KNaCeSe3 (P21/m) / r²SCAN+rVV10 / energy spacing of the two uppermost valence bands: 0.00 eV
C$_{26}$H$_{20}$N$_{2}$S$_{6}$ (P-1) / r²SCAN+rVV10 / energy spacing of the two uppermost valence bands: 0.54 eV